Cu6YSi2 (space group P4/mmm, no. 123)
functional: DFT (r2SCAN)
interband ε2 (0.5 eV): 69
interband ε2 (0.75 eV): 47
interband ε2 (1 eV): 27
interband ε2 (1.25 eV): 20
interband ε2 (1.5 eV): 19
interband ε2 (2 eV): 11

InRh4MgSc2 (space group R-3m, no. 166)
functional: DFT (r2SCAN)
interband ε2 (3 eV): 8.6
interband ε2 (5 eV): 10

HfTiPd4Zn2 (space group P4/mmm)
functional: DFT (r2SCAN)
interband ε2 (3 eV): 11
interband ε2 (5 eV): 11

Ga4Mg2Sc3 (space group C2/m, no. 12)
functional: DFT (r2SCAN)
interband ε2 (3 eV): 17
interband ε2 (5 eV): 7.6

Ni2NpSi2 (space group I4/mmm, no. 139)
functional: DFT (r2SCAN)
interband ε2 (0.5 eV): 60
interband ε2 (0.75 eV): 44
interband ε2 (1 eV): 27
interband ε2 (1.25 eV): 17
interband ε2 (1.5 eV): 14
interband ε2 (2 eV): 14

In2RuMg8 (space group Immm, no. 71)
functional: DFT (r2SCAN)
interband ε2 (3 eV): 14
interband ε2 (5 eV): 2.7

GaSc3Te2 (space group C2/m, no. 12)
functional: DFT (r2SCAN)
interband ε2 (0.5 eV): 22
interband ε2 (0.75 eV): 23
interband ε2 (1 eV): 22
interband ε2 (1.25 eV): 18
interband ε2 (1.5 eV): 16
interband ε2 (2 eV): 11

Sn2AlNb5 (space group I4/mcm, no. 140)
functional: DFT (r2SCAN)
interband ε2 (3 eV): 16
interband ε2 (5 eV): 7.8

GaZnCuPd (space group F-43m, no. 216)
functional: DFT (r2SCAN)
interband ε2 (3 eV): 10
interband ε2 (5 eV): 7.2

Rh6VTi (space group P4/mmm, no. 123)
functional: DFT (r2SCAN)
interband ε2 (3 eV): 25
interband ε2 (5 eV): 6.1

AgCa2Si (space group Fm-3m, no. 225)
functional: DFT (r2SCAN)
interband ε2 (0.5 eV): 2.7
interband ε2 (0.75 eV): 23
interband ε2 (1 eV): 21
interband ε2 (1.25 eV): 11
interband ε2 (1.5 eV): 16
interband ε2 (2 eV): 15

TiZr4Sc (space group C2/c, no. 15)
functional: DFT (r2SCAN)
interband ε2 (0.5 eV): 81
interband ε2 (0.75 eV): 63
interband ε2 (1 eV): 44
interband ε2 (1.25 eV): 40
interband ε2 (1.5 eV): 32
interband ε2 (2 eV): 26

Mg8Y3 (space group R-3m, no. 166)
functional: DFT (r2SCAN)
interband ε2 (0.5 eV): 49
interband ε2 (0.75 eV): 39
interband ε2 (1 eV): 42
interband ε2 (1.25 eV): 28
interband ε2 (1.5 eV): 23
interband ε2 (2 eV): 19

SrNiSn3 (space group Pmn21)
functional: DFT (r2SCAN)
interband ε2 (0.5 eV): 53
interband ε2 (0.75 eV): 43
interband ε2 (1 eV): 43
interband ε2 (1.25 eV): 45
interband ε2 (1.5 eV): 33
interband ε2 (2 eV): 28

Al2LaGe2 (space group I4/mmm, no. 139)
functional: DFT (r2SCAN)
interband ε2 (0.5 eV): 28
interband ε2 (0.75 eV): 32
interband ε2 (1 eV): 25
interband ε2 (1.25 eV): 25
interband ε2 (1.5 eV): 25
interband ε2 (2 eV): 24

NiI2F2 (space group Cmmm, no. 65)
functional: r2SCAN+U+rVV10
interband ε2 (0.5 eV): 7.4
interband ε2 (0.75 eV): 5.6
interband ε2 (1 eV): 6.7
interband ε2 (1.25 eV): 5.5
interband ε2 (1.5 eV): 3.9
interband ε2 (2 eV): 1.9

Mg5CuIn4 (space group P4/mmm)
functional: DFT (r2SCAN)
interband ε2 (0.5 eV): 63
interband ε2 (0.75 eV): 26
interband ε2 (1 eV): 44
interband ε2 (1.25 eV): 54
interband ε2 (1.5 eV): 26
interband ε2 (2 eV): 15

IrAcAsO (space group P4/nmm, no. 129)
functional: DFT (r2SCAN)
interband ε2 (0.5 eV): 3.5
interband ε2 (0.75 eV): 4.4
interband ε2 (1 eV): 4.5
interband ε2 (1.25 eV): 6.7
interband ε2 (1.5 eV): 6.0
interband ε2 (2 eV): 4.0

Sc3CuAl3Si2 (space group P-62m)
functional: DFT (r2SCAN)
interband ε2 (0.5 eV): 26
interband ε2 (0.75 eV): 22
interband ε2 (1 eV): 29
interband ε2 (1.25 eV): 32
interband ε2 (1.5 eV): 26
interband ε2 (2 eV): 26

LaSnSb2 (space group P4/nmm)
functional: r2SCAN+rVV10
interband ε2 (0.5 eV): 58
interband ε2 (0.75 eV): 35
interband ε2 (1 eV): 39
interband ε2 (1.25 eV): 31
interband ε2 (1.5 eV): 22
interband ε2 (2 eV): 17

TiMn2Sb (space group Fm-3m, no. 225)
functional: DFT (r2SCAN)
interband ε2 (3 eV): 12
interband ε2 (5 eV): 12

ZrCo2Al5 (space group I4/mmm)
functional: DFT (r2SCAN)
interband ε2 (3 eV): 14
interband ε2 (5 eV): 12

Pt12PdHf3 (space group P4/mmm, no. 123)
functional: DFT (r2SCAN)
interband ε2 (3 eV): 20
interband ε2 (5 eV): 10

Zn2Cu2Ba3Sb4 (space group P-3m1, no. 164)
functional: r2SCAN+rVV10
interband ε2 (3 eV): 13
interband ε2 (5 eV): 8.9

ZnAg2Sr4 (space group R-3m, no. 166)
functional: DFT (r2SCAN)
interband ε2 (3 eV): 5.2
interband ε2 (5 eV): 2.9

In2Ba3Si4 (space group C2/m, no. 12)
functional: DFT (r2SCAN)
interband ε2 (3 eV): 19
interband ε2 (5 eV): 6.5

InZn3Ag4Sr2 (space group P-4m2, no. 115)
functional: DFT (r2SCAN)
interband ε2 (3 eV): 3.1
interband ε2 (5 eV): 3.7

Zn2Pd2CaBa (space group P-3m1, no. 164)
functional: DFT (r2SCAN)
interband ε2 (0.5 eV): 57
interband ε2 (0.75 eV): 33
interband ε2 (1 eV): 19
interband ε2 (1.25 eV): 18
interband ε2 (1.5 eV): 23
interband ε2 (2 eV): 14

BaYPt2P2 (space group P-3m1)
functional: DFT (r2SCAN)
interband ε2 (0.5 eV): 19
interband ε2 (0.75 eV): 19
interband ε2 (1 eV): 26
interband ε2 (1.25 eV): 26
interband ε2 (1.5 eV): 15
interband ε2 (2 eV): 8.9

Zn4Mg3Y (space group P4/mmm, no. 123)
functional: DFT (r2SCAN)
interband ε2 (0.5 eV): 59
interband ε2 (0.75 eV): 45
interband ε2 (1 eV): 51
interband ε2 (1.25 eV): 44
interband ε2 (1.5 eV): 33
interband ε2 (2 eV): 22

FeCrCaC2 (space group I-4m2, no. 119)
functional: DFT (r2SCAN)
interband ε2 (0.5 eV): 23
interband ε2 (0.75 eV): 22
interband ε2 (1 eV): 17
interband ε2 (1.25 eV): 14
interband ε2 (1.5 eV): 17
interband ε2 (2 eV): 9.9

SnNb2C MAX phase
functional: DFT (r2SCAN)
interband ε2 (0.5 eV): 36
interband ε2 (0.75 eV): 49
interband ε2 (1 eV): 38
interband ε2 (1.25 eV): 30
interband ε2 (1.5 eV): 23
interband ε2 (2 eV): 15